Computed values

Q: What does r2SCAN give for ScNiBiO (space group No. 129)?
A: The modulus of rigidity (G) is 24 GPa and the elastic modulus is 67 GPa.

Q: What does r2SCAN give for HgGeO3 (space group No. 167)?
A: The threshold energy for strong absorption (10 per micrometer) is 3.054 eV, the R at 589 nm is 18.82 %, the refractive index at a wavelength of 589 nm is 2.512, the imaginary refractive index (589 nm) is 0.207, the refractive index at a wavelength of 193 nm is 1.964 and the imaginary refractive index (193 nm) is 0.940.

Q: What does HSE06 give for electrons in the conduction band of Tb2SnS5 (space group No. 55)?
A: The thermopower at 900 K for a doping level of 1e+18 cm⁻³ is -482 μV/K, the thermopower at 900 K for a doping level of 1e+19 cm⁻³ is -308 μV/K and the thermopower at 900 K for a doping level of 1e+20 cm⁻³ is -150 μV/K.

Q: What does r2SCAN+rVV10 give for SrBiCuTe3 (space group No. 11)?
A: The ratio of bulk to shear moduli (K/G) is 1.91, the longitudinal acoustic velocity is 3.12 km/s, the transverse wave speed cT is 1.73 km/s, the mean sound velocity vm is 1.93 km/s, the θ_Debye is 182 K and the amorphous limit of the lattice thermal conductivity is 0.37 W/m·K.

Task: estimate the PBEsol result for MoRu2Al (space group No. 123).
Answer: softest optical mode frequency at q = 0 (negative if unstable) 176.3 cm^-1

Q: What does r2SCAN+rVV10 give for chalcopyrite AgGaTe2 (101) covered by rhombohedral Bi3Se4 (0001) (remark: this method failed a lab check: work of separation)?
A: The work of separation per unit area is 0.23 J m⁻².

Task: estimate the r2SCAN+rVV10 result for β-Li3Sb (100) covered by orthorhombic Ni2Si (100).
Answer: shortest interatomic distance across the interface 2.34 Å and interface dipole potential 1.99 eV

Q: What does r2SCAN give for LaYCu2As4 (space group No. 99)?
A: The La 5d PDOS at EF (states/eV/La atom) is 0.15, the La 4f PDOS at EF (states/eV/La atom) is 0.057, the Y 4d PDOS at EF (states/eV/Y atom) is 0.14, the Cu 3d PDOS at EF (states/eV/Cu atom) is 0.11, the As 4s PDOS at EF (states/eV/As atom) is 0.021 and the As 4p PDOS at EF (states/eV/As atom) is 0.25.

Task: estimate the r2SCAN+D3(BJ) result for Rb2LuScS4 (space group No. 164).
Answer: softest optical mode frequency at q = 0 (negative if unstable) 48.73 cm^-1, mean high-frequency relative permittivity 4.876, directionally averaged long-wavelength refractive index 2.208 and Δn (ne − no) -0.255

Task: estimate the SevenNet-0 (machine-learned potential) result for CaRh2TlPb (space group No. 107) (pressurized to 5 GPa) (remark: doubtful: it relaxed to a cell whose proportions differ from the given one's by over 8%).
Answer: softest optical mode frequency at q = 0 (negative if unstable) 57.62 cm^-1

Q: What does r2SCAN+SOC give for thallium at the indium position (site 1 of 2) in Mg12AuIn3 (space group No. 123) (1 out of 6)?
A: The substitutional energy is 0.17 eV.

Q: What does r2SCAN+rVV10 give for a (11-20)-oriented surface of Cd4Te3Se (space group No. 160) (Cd4Te3Se-terminated, with Cd4Te3Se beneath, from the bulk band edges)?
A: The surface electron affinity is 4.72 eV.

Q: What does HSE06 give for CsSnCl3 (space group No. 140)?
A: The theoretical density is 3.418 g/cm³, the mean NN distance is 2.982 Å, the unit cell dimension a is 7.853 Å, the c lattice constant is 11.28 Å and the ⟨dNN⟩ (Cl site, 2-fold coordination) is 2.817 Å.
Experimentally, CsSnCl3 (monoclinic, P21/c) has a density of 3.46 g/cm³ (single crystal, X-ray density).

Task: estimate the r2SCAN result for Tl2Cu(SeO4)2·6H2O (space group No. 14).
Answer: formation energy from the elements -0.96 eV per atom

Q: What does r2SCAN+rVV10 with HSE06 band edges give for F vacancy in BiF5 (space group I4/m) (site 8h at 0.1 0.3 0, in equilibrium with the phases into which the crystal would decompose)?
A: The energy of defect formation with the Fermi level at the gap centre is 0.71 eV.

Q: What does r2SCAN give for HfTa2N4 (space group No. 63)?
A: The theoretical density is 12.8 g/cm³.

Task: estimate the r2SCAN result for SrNiRuAs2 (space group No. 119).
Answer: formation energy from the elements -0.70 eV per atom

Task: estimate the r2SCAN result for Ti2ZnGe (space group I4/mmm).
Answer: resistivity ρ at 300 K 22.1 μΩ·cm

Task: estimate the r2SCAN result for AuCu3-type LuGa3.
Answer: interband imaginary permittivity ε″ at 0.5 eV 61, interband imaginary permittivity ε″ at 0.75 eV 29, interband imaginary permittivity ε″ at 1 eV 18, interband imaginary permittivity ε″ at 1.25 eV 30, interband imaginary permittivity ε″ at 1.5 eV 42 and interband imaginary permittivity ε″ at 2 eV 33

Q: What does PBE0-1/3 give for Xe (space group Fm-3m)?
A: The theoretical minimum direct energy gap is 8.734 eV.
In experiments on Xe (solid, Fm-3m), the band gap is 9.33 eV.

Q: What does r2SCAN+D3(BJ) give for ZrTeHI (space group No. 160)?
A: The unit cell dimension a is 3.765 Å, the c lattice constant is 22.42 Å, the theoretical density is 6.276 g/cm³ and the mean NN distance is 2.557 Å.

Task: estimate the r2SCAN+U result for LaCuZnFeO6 (space group No. 7).
Answer: hull distance 155 meV/atom and theoretical density 6.26 g/cm³

Q: What does r2SCAN+rVV10 with HSE06 band edges give for erbium at the palladium position in PdSe2O5 (space group No. 15) (remark: further charges may be stable; 4f levels left out)?
A: The transition level ε(1+/0) measured from the VBM is 1.90 eV and the transition level ε(1+/0) measured down from the CBM is 0.96 eV.

Task: estimate the r2SCAN result for CoNi3 (space group No. 139).
Answer: electronic DOS at the Fermi energy 0.93 per eV per atom